| compound | symmetry | functional | threshold photon energy ħω_ib for interband absorption [eV] | solar absorptance of an opaque sample [%] | daylight transmittance of a 10 nm film [%] | energy width ΔE of the hyperbolic window [eV] | average interband dielectric loss factor ε″ over the 800–2500 nm band |
|---|---|---|---|---|---|---|---|
| monoclinic BaPtAs₂ | Cm, no. 8 | r²SCAN+rVV10 | 0.85 | 57 | 30 | 0.00 | 7.6 |
| monoclinic Ba₂GaSnN | P2₁/m, no. 11 | r²SCAN+rVV10 | 0.51 | 64 | 43 | 0.00 | 9.1 |
| monoclinic Sr₂InPbP | P2₁/m, no. 11 | r²SCAN+rVV10 | 0.74 | 56 | 30 | 0.00 | 9.2 |
| hexagonal Rb₂Zn₂SbAs | P6̄m2, no. 187 | r²SCAN+rVV10 | 0.75 | 70 | 46 | 0.00 | 1.9 |